hafnium iron sulfide (HfFe₅S₆) in P-31m, no. 162; optPBE-vdW (remark: not the ground state; doubtful: the cell and its end members may not have kept one structure); energy of mixing from HfS and FeS in the P63/mmc structure -34.96 meV/atom